Calculated properties

Compound & Space group & Theory & Result \\
\hline
C6H22N4O16P4Zn4 & P-1, triclinic & r²SCAN+rVV10 & rigidity modulus 21.6 GPa; modulus of elasticity 56.2 GPa; Poisson's ratio ν 0.30; theoretical density 2.74 g/cc; bulk modulus under hydrostatic loading 44.9 GPa; universal anisotropy index A^U 1.3 \\
Ba3Ti4O9 & C2 & r²SCAN+U & rigidity modulus 61 GPa; modulus of elasticity 158 GPa \\
MgMnCrS4 & C2/c, monoclinic & DFT (r2SCAN) & rigidity modulus 28.7 GPa; modulus of elasticity 77.0 GPa; Poisson's ratio ν 0.34; theoretical density 3.23 g/cc; bulk modulus under hydrostatic loading 79.4 GPa; universal anisotropy index A^U 1.2 \\
LaScPd2Si2 & P-3m1, trigonal & DFT (r2SCAN) & rigidity modulus 57.0 GPa; modulus of elasticity 147 GPa; Poisson's ratio ν 0.29; theoretical density 6.48 g/cc; bulk modulus under hydrostatic loading 112 GPa; universal anisotropy index A^U 0.37 \\
BiCrO4 & P2/c, monoclinic & r²SCAN+U+rVV10 & rigidity modulus 28.5 GPa; modulus of elasticity 75.7 GPa; Poisson's ratio ν 0.33; theoretical density 6.24 g/cc; bulk modulus under hydrostatic loading 70.9 GPa; universal anisotropy index A^U 3.7 \\
AgMg2GaS4 & I-42m, tetragonal & DFT (r2SCAN) & rigidity modulus 21.1 GPa; modulus of elasticity 56.9 GPa; Poisson's ratio ν 0.35; theoretical density 3.33 g/cc; bulk modulus under hydrostatic loading 63.2 GPa; universal anisotropy index A^U 1.1 \\
ordered Sn0.2Ge0.8Te0.8Se0.2 & R3m, rhombohedral & r²SCAN+rVV10 & rigidity modulus 26.6 GPa; modulus of elasticity 64.6 GPa; Poisson's ratio ν 0.21; theoretical density 6.09 g/cc; bulk modulus under hydrostatic loading 34.7 GPa; universal anisotropy index A^U 2.7 \\
LaMg2Ni & Cmcm, orthorhombic & DFT (r2SCAN) & rigidity modulus 17.6 GPa; modulus of elasticity 47.6 GPa; Poisson's ratio ν 0.35; theoretical density 4.58 g/cc; bulk modulus under hydrostatic loading 53.3 GPa; universal anisotropy index A^U 6.9 \\